1. ThCr2Si2-type SrPd2Sb2 (I4/mmm): PBEsol cell volume (Z = 2) 231.8 Å³
2. Rb3TaO8 (I-42m): r2SCAN cell volume 401.5 Å³, number of atoms in the cell 24
3. AgLi3 (Cmmm): PET-OMAD-S (machine-learned potential) cell volume (Z = 2) 130.5 Å³
4. Ti4MnO10 (I41/a): r2SCAN cell volume (Z = 4) 668.4 Å³
5. LaAuC (C2/m): r2SCAN+rVV10 cell volume 245.4 Å³, number of atoms in the cell 12
6. ScYO2S (P21/m): r2SCAN cell volume 166.4 Å³, number of atoms in the cell 10, volume per atom 16.64 Å³
7. B4N3P (P-6m2): PET-OMat-S+D3(BJ) (machine-learned potential) cell volume 86.08 Å³, number of formula units Z 1, volume per atom 10.76 Å³
8. SnCuHf (P63mc): r2SCAN cell volume (Z = 2) 110.1 Å³
9. SnSi2 (Imma): GFN1-xTB (tight binding) cell volume 301.2 Å³, number of formula units Z 4
10. ZnBeSe2 (P-4m2): r2SCAN cell volume (Z = 1) 79.58 Å³
11. Kr (P63/mmc): PET-MAD-S 1.6+D3(BJ) (machine-learned potential) cell volume 94.03 Å³, number of atoms in the cell 2, volume per atom 47.01 Å³
12. CoTa4Si (P4/mcc): r2SCAN cell volume 189.4 Å³, number of atoms in the cell 12
13. spinel Cr2CdS4: PBE cell volume (Z = 8) 1096 Å³, volume per atom 19.57 Å³
14. Ga2NiFe5 (I4/mmm): HSE06 cell volume (16 atoms) 206.6 Å³, volume per atom 12.91 Å³
15. A-site-ordered perovskite V4Cu3AgO12: PBE cell volume 390.4 Å³, number of atoms in the cell 40
16. AgMgSr (P4/nmm): r2SCAN+SOC cell volume 171.4 Å³, number of atoms in the cell 6
17. spinel Fe2ZnO4 (Fd-3m): HSE06 cell volume 602.0 Å³, number of atoms in the cell 56
18. C10H10BaO8S2 (C2/c): r2SCAN+rVV10 cell volume 1283 Å³, number of formula units Z 4
19. Sr2PdAg (P4/mmm): PBEsol cell volume 105.6 Å³, number of atoms in the cell 4, volume per atom 26.40 Å³
20. wurtzite-stannite ZnCu2SiS4: revTPSS cell volume (16 atoms) 287.5 Å³
21. TcTa2Se6 (Cm): r2SCAN+rVV10 cell volume 383.6 Å³, number of atoms in the cell 18
22. Co5Cr (Cmmm): PBEsol (remark: doubtful) cell volume (12 atoms) 123.7 Å³, volume per atom 10.31 Å³
23. VTiZr2Si4 (Pmm2): r2SCAN cell volume (8 atoms) 130.0 Å³
24. Sn5InSe6 (C2/m): r2SCAN+rVV10 cell volume (24 atoms) 636.0 Å³, volume per atom 26.50 Å³
25. MoFeRa2O6 (R-3m): r2SCAN cell volume (hexagonal axes, Z = 6) 860.4 Å³
26. GeTi2O6 (C2): PBE cell volume (Z = 2) 316.5 Å³
27. Lu6SeS4 (C2/m): r2SCAN cell volume 462.4 Å³, number of formula units Z 2
28. YLiF4 (I41/a): vdW-DF-cx cell volume (Z = 4) 289.2 Å³, volume per atom 12.05 Å³
29. BiCs6TeF (F-43m): r2SCAN cell volume (Z = 4) 1647 Å³, volume per atom 45.75 Å³
30. NiCu2Zn (Fm-3m): HSE06 cell volume (16 atoms) 191.1 Å³
31. GaTiIr2 (Fm-3m): r2SCAN cell volume (Z = 4) 230.4 Å³
32. CdSiN2 (I-42d): r2SCAN cell volume 188.0 Å³, number of atoms in the cell 16